Simulation summary

At the r2SCAN meta-GGA level, Mg4Ag2Ga (space group R-3m) shows a field gradient Vzz (Ga) of 1.95 ×10²¹ V/m², a field gradient's asymmetry (Ga) of 0.00, a quadrupole coupling size (Ga) of 8.07 MHz and a highest NQR line (Ga) of 4.03 MHz.
According to r2SCAN meta-GGA, ScTiCu4ZnGa (space group P4/mmm, #123) has a field gradient Vzz (Zn) of -0.73 ×10²¹ V/m², a field gradient's asymmetry (Zn) of 0.00, a quadrupole coupling size (Zn) of 2.17 MHz, a highest NQR line (Zn) of 0.650 MHz, a field gradient Vzz (Ga) of 0.85 ×10²¹ V/m² and a field gradient's asymmetry (Ga) of 0.00.
According to r2SCAN meta-GGA, V2AuC (space group R-3m, #166) has a field gradient Vzz (V) of 2.01 ×10²¹ V/m², a field gradient's asymmetry (V) of 0.00, a quadrupole coupling size (V) of 2.53 MHz and a highest NQR line (V) of 0.542 MHz.
According to r²SCAN+U, Li2MnCl5 (space group Cm, #8) has a field gradient Vzz (Li) of -0.046 ×10²¹ V/m², a field gradient's asymmetry (Li) of 0.52, a quadrupole coupling size (Li) of 0.045 MHz, a highest NQR line (Li) of 0.023 MHz, a field gradient Vzz (Mn) of 0.58 ×10²¹ V/m² and a field gradient's asymmetry (Mn) of 0.98.
According to r2SCAN meta-GGA, CoAs2 (space group Pnnm) has a field gradient Vzz (Co) of -2.77 ×10²¹ V/m², a field gradient's asymmetry (Co) of 0.81, a quadrupole coupling size (Co) of 28.2 MHz, a highest NQR line (Co) of 5.61 MHz, a field gradient Vzz (As) of -15.0 ×10²¹ V/m² and a field gradient's asymmetry (As) of 0.26.
According to r2SCAN meta-GGA, Fe5Pt6Zn (space group C2/m, #12) has a field gradient Vzz (Zn) of -1.57 ×10²¹ V/m², a field gradient's asymmetry (Zn) of 0.48, a quadrupole coupling size (Zn) of 4.63 MHz and a highest NQR line (Zn) of 1.33 MHz.
According to r2SCAN meta-GGA, CrNi15Ge4 (space group P4/mmm, #123) has a field gradient Vzz (Cr) of 1.87 ×10²¹ V/m², a field gradient's asymmetry (Cr) of 0.00, a quadrupole coupling size (Cr) of 6.78 MHz and a highest NQR line (Cr) of 3.39 MHz.
At the r2SCAN meta-GGA level, Y2CoRhZn (space group Imm2, #44) shows a field gradient Vzz (Y) of -5.58 ×10²¹ V/m², a field gradient's asymmetry (Y) of 0.77, a field gradient Vzz (Co) of 3.26 ×10²¹ V/m², a field gradient's asymmetry (Co) of 0.20, a quadrupole coupling size (Co) of 33.1 MHz and a highest NQR line (Co) of 7.06 MHz.
At the r2SCAN meta-GGA level, Ba4Pd3Ag (space group Pmm2) shows a field gradient Vzz (Ag) of 8.37 ×10²¹ V/m² and a field gradient's asymmetry (Ag) of 0.46.
According to r2SCAN meta-GGA, Bi4V2O11 (space group P2_1/c, #14) has a field gradient Vzz (V) of 6.02 ×10²¹ V/m², a field gradient's asymmetry (V) of 0.63, a quadrupole coupling size (V) of 7.57 MHz and a highest NQR line (V) of 1.55 MHz.
According to r²SCAN+rVV10, SnH6C2OSF2 (space group P-1, #2) has a field gradient Vzz (Sn) of -26.7 ×10²¹ V/m², a field gradient's asymmetry (Sn) of 0.07, a field gradient Vzz (O) of 16.9 ×10²¹ V/m², a field gradient's asymmetry (O) of 0.19, a quadrupole coupling size (O) of 10.5 MHz and a highest NQR line (O) of 3.11 MHz.
According to r²SCAN+U, AgCu7F12 (space group R-3, #148) has a field gradient Vzz (Ag) of 6.03 ×10²¹ V/m² and a field gradient's asymmetry (Ag) of 0.00.